Computed values

SevenNet-l3i5 (machine-learned potential) run on NiAl5 (space group P4/mmm) finished: min. optical phonon freq. at Γ (imag. as negative) = 62.87 cm^-1
PBE run on MnOBr (space group R-3) finished: magnetization M = 0.00 Bohr magnetons per atom
r2SCAN+U run on monoclinic Mg2ScCr3O8 (space group C2) finished: maximum on-site magnetic moment = 2.45 μB, μ_0M_s = 0.00 T, energy gain of the FM state over the most stable alternative spin configuration = -17 meV per magnetic atom
PET-OMAD-S (machine-learned potential) run on tetragonal Na2HCl (space group P4/mmm) (remark: doubtful: the cell and its end members may not have kept one structure) finished: energy of mixing ΔE_mix (reference states: NaCl and NaH, both in space group Fm-3m) = 62.66 meV atom⁻¹
LDA run on tetragonal In2AlAs3 (space group I-4m2) (remark: doubtful: the gap is so narrow that the bands may be inverted) finished: orientationally averaged effective hole mass (harmonic average) = 0.054 mₑ
vdW-DF-C09 run on D022 HfAl3 finished: density of electronic states g(E) within roughly 0.2 eV on either side of the Fermi level = 0.322 states/eV per atom, average Fermi velocity = 6.420 10⁵ m/s
HSE06 run on Ag2GaAlTe4 (space group I-4) finished: computed direct band gap = 1.64 eV
WC run on PtRh (space group I41/amd) finished: computed E_gap = 0.00 eV
HSE03 run on AlAs, (111) plane strained biaxially by +1.6% finished: computed Eg^dir = 2.308 eV [experiment: unstrained AlAs (zinc blende, F-43m): smallest direct gap = 3.03 eV (300 K)]
PBE+D4 run on MgCl2, freestanding sheet, parallel bilayer, Cl-on-Mg stacking finished: interlayer binding energy Eb of the two sheets = 0.148 J m-2
PBE run on CoFeSc2O6 (space group R3) finished: maximum on-site magnetic moment = 3.50 μB, μ_0M_s = 0.00 T, energy gain of the FM state over the most stable alternative spin configuration = -6 meV per magnetic atom
r²SCAN run on Mn2BeP2 (space group Ibam) finished: formation energy from the elements = -0.42 eV atom⁻¹